DFT results

## Hf2CN [P-3m1]
PBEsol results
basal-plane resistivity scaling figure of merit (ρ0λ): 21.55 10⁻¹⁶ Ω m²
ρλ along the c-axis: 8.038 10⁻¹⁶ Ω m²

## YTiGa [No. 129]
PBEsol results
basal-plane resistivity scaling figure of merit (ρ0λ): 15.15 10⁻¹⁶ Ω m²
ρλ along the c-axis: 20.74 10⁻¹⁶ Ω m²
Hill-averaged Poisson ratio: 0.300
longitudinal acoustic velocity (polycrystalline average): 4.862 km s⁻¹
polycrystalline shear wave velocity: 2.599 km s⁻¹
θD^el: 313.6 K

## Pd [No. 225], -1% biaxial strain in the (001) plane
PBEsol results
basal-plane resistivity scaling figure of merit (ρ0λ): 3.978 10⁻¹⁶ Ω m²
ρλ along the c-axis: 3.991 10⁻¹⁶ Ω m²
E(ε) − E(0): 1.557 meV per atom
average in-plane stress (tensile positive): -1.702 GPa

## white tin (Sn)
WC results
basal-plane resistivity scaling figure of merit (ρ0λ): 7.988 10⁻¹⁶ Ω m²
ρλ along the c-axis: 9.263 10⁻¹⁶ Ω m²

## hcp Zn, at 5 GPa
PBEsol results
basal-plane resistivity scaling figure of merit (ρ0λ): 10.38 10⁻¹⁶ Ω m²
ρλ along the c-axis: 7.084 10⁻¹⁶ Ω m²

## TiCu [No. 123], on the lattice of TiGa
PBEsol results
basal-plane resistivity scaling figure of merit (ρ0λ): 4.963 10⁻¹⁶ Ω m²
ρλ along the c-axis: 7.677 10⁻¹⁶ Ω m²

## TaWN2 [No. 187]
PBEsol results
basal-plane resistivity scaling figure of merit (ρ0λ): 8.396 10⁻¹⁶ Ω m²
ρλ along the c-axis: 8.389 10⁻¹⁶ Ω m²

## Cu [No. 225], -2.25% biaxial strain in the (001) plane
PBEsol results
basal-plane resistivity scaling figure of merit (ρ0λ): 6.488 10⁻¹⁶ Ω m²
ρλ along the c-axis: 6.316 10⁻¹⁶ Ω m²
average in-plane stress (tensile positive): -4.727 GPa

## TaNbC2 [No. 187]
PBEsol results
basal-plane resistivity scaling figure of merit (ρ0λ): 11.03 10⁻¹⁶ Ω m²
ρλ along the c-axis: 5.779 10⁻¹⁶ Ω m²

## face-centered cubic Au, +2% biaxial strain in the (001) plane
PBEsol results
basal-plane resistivity scaling figure of merit (ρ0λ): 8.321 10⁻¹⁶ Ω m²
ρλ along the c-axis: 8.496 10⁻¹⁶ Ω m²
average in-plane stress (tensile positive): 0.932 GPa

## α-Ti, +3% biaxial strain in the (0001) plane
r2SCAN results
basal-plane resistivity scaling figure of merit (ρ0λ): 11.83 10⁻¹⁶ Ω m²
ρλ along the c-axis: 11.68 10⁻¹⁶ Ω m²
E(ε) − E(0): 19.92 meV per atom
average in-plane stress (tensile positive): 5.843 GPa

## AlB2-type YB2 [No. 191], -2.4% biaxial strain in the (0001) plane
PBE results
basal-plane resistivity scaling figure of merit (ρ0λ): 9.348 10⁻¹⁶ Ω m²
ρλ along the c-axis: 13.82 10⁻¹⁶ Ω m²
E(ε) − E(0): 17.36 meV per atom
average in-plane stress (tensile positive): -9.697 GPa

## CuAl3 [No. 139]
PBEsol results
basal-plane resistivity scaling figure of merit (ρ0λ): 5.942 10⁻¹⁶ Ω m²
ρλ along the c-axis: 6.762 10⁻¹⁶ Ω m²

## Li [No. 229], +0.8% biaxial strain in the (001) plane
LDA results
basal-plane resistivity scaling figure of merit (ρ0λ): 8.945 10⁻¹⁶ Ω m²
ρλ along the c-axis: 8.966 10⁻¹⁶ Ω m²
E(ε) − E(0): -0.087 meV per atom
average in-plane stress (tensile positive): -0.020 GPa

## B2 ScRu, +1% biaxial strain in the (001) plane
r2SCAN results
basal-plane resistivity scaling figure of merit (ρ0λ): 6.606 10⁻¹⁶ Ω m²
ρλ along the c-axis: 6.469 10⁻¹⁶ Ω m²
E(ε) − E(0): 2.630 meV per atom
average in-plane stress (tensile positive): 2.678 GPa

## C11b TaNi2
r2SCAN results
basal-plane resistivity scaling figure of merit (ρ0λ): 12.24 10⁻¹⁶ Ω m²
ρλ along the c-axis: 16.18 10⁻¹⁶ Ω m²

## WGeC2 [No. 160], on the lattice of WSiC2
PBEsol results
basal-plane resistivity scaling figure of merit (ρ0λ): 12.70 10⁻¹⁶ Ω m²
ρλ along the c-axis: 20.18 10⁻¹⁶ Ω m²

## hcp Cd
PBEsol results
basal-plane resistivity scaling figure of merit (ρ0λ): 12.60 10⁻¹⁶ Ω m²
ρλ along the c-axis: 10.64 10⁻¹⁶ Ω m²

## C11b Ti2Pd, -0.75% biaxial strain in the (001) plane
PBEsol results
basal-plane resistivity scaling figure of merit (ρ0λ): 10.33 10⁻¹⁶ Ω m²
ρλ along the c-axis: 12.82 10⁻¹⁶ Ω m²
E(ε) − E(0): 1.088 meV per atom
average in-plane stress (tensile positive): -1.319 GPa

## hcp Sc [No. 194], at 1.5 GPa
PBEsol results
basal-plane resistivity scaling figure of merit (ρ0λ): 13.30 10⁻¹⁶ Ω m²
ρλ along the c-axis: 4.935 10⁻¹⁶ Ω m²

## YGa2 [No. 191], +2.4% biaxial strain in the (0001) plane
PBEsol results
basal-plane resistivity scaling figure of merit (ρ0λ): 14.05 10⁻¹⁶ Ω m²
ρλ along the c-axis: 10.92 10⁻¹⁶ Ω m²
E(ε) − E(0): 9.411 meV per atom
average in-plane stress (tensile positive): 1.239 GPa

## PtCu [No. 194]
r2SCAN results
basal-plane resistivity scaling figure of merit (ρ0λ): 8.145 10⁻¹⁶ Ω m²
ρλ along the c-axis: 6.902 10⁻¹⁶ Ω m²

## L12 PtCu3, +1.5% biaxial strain in the (111) plane, other dimensions held
PBEsol results
basal-plane resistivity scaling figure of merit (ρ0λ): 9.390 10⁻¹⁶ Ω m²
ρλ along the c-axis: 8.041 10⁻¹⁶ Ω m²
average in-plane stress (tensile positive): 6.180 GPa

## AlC2 [P6/mmm], on the lattice of AlB2
AM05 results
basal-plane resistivity scaling figure of merit (ρ0λ): 3.105 10⁻¹⁶ Ω m²
ρλ along the c-axis: 7.056 10⁻¹⁶ Ω m²

## Ba2N [No. 166], at 0.5 GPa
PBEsol results
basal-plane resistivity scaling figure of merit (ρ0λ): 21.17 10⁻¹⁶ Ω m²
ρλ along the c-axis: 72.17 10⁻¹⁶ Ω m²

## Ta [Im-3m], +1.5% biaxial strain in the (001) plane
r2SCAN results
basal-plane resistivity scaling figure of merit (ρ0λ): 4.531 10⁻¹⁶ Ω m²
ρλ along the c-axis: 4.152 10⁻¹⁶ Ω m²
E(ε) − E(0): 5.333 meV per atom
average in-plane stress (tensile positive): 3.308 GPa

## WSiC2 [No. 156], on the lattice of WAlC2
PBEsol results
basal-plane resistivity scaling figure of merit (ρ0λ): 18.52 10⁻¹⁶ Ω m²
ρλ along the c-axis: 22.32 10⁻¹⁶ Ω m²

## WMo3 [No. 123], on the lattice of NbMo3
PBEsol results
basal-plane resistivity scaling figure of merit (ρ0λ): 6.739 10⁻¹⁶ Ω m²
ρλ along the c-axis: 6.697 10⁻¹⁶ Ω m²

## SrGa2 [P6/mmm]
PBEsol results
basal-plane resistivity scaling figure of merit (ρ0λ): 16.29 10⁻¹⁶ Ω m²
ρλ along the c-axis: 33.29 10⁻¹⁶ Ω m²

## fluorite-type LaH2 [Fm-3m], -1.5% biaxial strain in the (001) plane
PBEsol results
basal-plane resistivity scaling figure of merit (ρ0λ): 16.18 10⁻¹⁶ Ω m²
ρλ along the c-axis: 17.36 10⁻¹⁶ Ω m²
E(ε) − E(0): 1.760 meV per atom
average in-plane stress (tensile positive): -1.263 GPa